## calcium hexafluoroplumbate (CaPbF$_{6}$) (R$\bar{3}$, rhombohedral)
GGA-PBEsol results
remark: doubtful: it relaxed to a cell whose proportions differ from the given one's by over 8%
elastic constant C13: 7.39 GPa
elastic constant C33: 28.91 GPa
elastic constant C44: 17.97 GPa
longitudinal speed of sound in a polycrystal: 2.313 km/s
transverse speed of sound in a polycrystal: 1.644 km/s
elastic Debye temperature: 200.5 K

## SrIn$_{2}$Se$_{4}$ (I422, tetragonal)
optB88-vdW results
elastic constant C13: 16.22 GPa
elastic constant C33: 83.18 GPa
elastic constant C44: 15.94 GPa
Poisson's ratio (Hill average): 0.268
longitudinal speed of sound in a polycrystal: 3.244 km/s
transverse speed of sound in a polycrystal: 1.826 km/s

## NaICl$_{2}$ (P6$_{3}$/mmc, hexagonal)
SOGGA11 results
elastic constant C13: 8.71 GPa
elastic constant C33: 47.50 GPa
elastic constant C44: 1.95 GPa
Poisson's ratio (Hill average): 0.355
longitudinal speed of sound in a polycrystal: 2.930 km/s
transverse speed of sound in a polycrystal: 1.389 km/s

## InAsO$_{2}$ (R$\bar{3}$m, rhombohedral)
GGA-PBEsol results
elastic constant C13: 84.96 GPa
elastic constant C33: 339.1 GPa
elastic constant C44: 37.57 GPa
Poisson's ratio (Hill average): 0.330
longitudinal speed of sound in a polycrystal: 5.575 km/s
transverse speed of sound in a polycrystal: 2.808 km/s

## Sc$_{2}$RuNi (P4/mmm, tetragonal)
HSE results
elastic constant C13: 68.14 GPa
elastic constant C33: 243.3 GPa
elastic constant C44: 53.75 GPa
Poisson's ratio (Hill average): 0.281
longitudinal speed of sound in a polycrystal: 5.848 km/s
transverse speed of sound in a polycrystal: 3.226 km/s

## AuPd$_{2}$Zn (I4/mmm, tetragonal)
GGA-PBEsol results
elastic constant C13: 168.2 GPa
elastic constant C33: 203.8 GPa
elastic constant C44: 79.01 GPa
Drude plasma energy (mean over directions): 6.078 eV
Drude plasma energy (in the basal plane): 5.546 eV
Drude plasma energy (along c): 7.023 eV

## Mg2Sc2Mn (I4/mmm)
GGA-PBEsol results
elastic constant C13: 43.67 GPa
elastic constant C33: 65.21 GPa
elastic constant C44: 48.49 GPa
largest spin moment on one atom: 1.140 μB
Poisson's ratio (Hill average): 0.277
longitudinal speed of sound in a polycrystal: 5.570 km/s

## CsK3S2 (P-4m2)
vdW-DF-C09 results
elastic constant C13: 13.48 GPa
elastic constant C33: 35.79 GPa
elastic constant C44: 4.47 GPa
Poisson's ratio (Hill average): 0.351
longitudinal speed of sound in a polycrystal: 3.513 km/s
transverse speed of sound in a polycrystal: 1.681 km/s

## ordered BeCd$_{0.5}$Zn$_{0.5}$Se$_{2}$ (P3m1, trigonal)
GGA-PBEsol results
elastic constant C13: 38.91 GPa
elastic constant C33: 150.4 GPa
elastic constant C44: 22.85 GPa
Poisson's ratio (Hill average): 0.306
longitudinal speed of sound in a polycrystal: 4.500 km/s
transverse speed of sound in a polycrystal: 2.380 km/s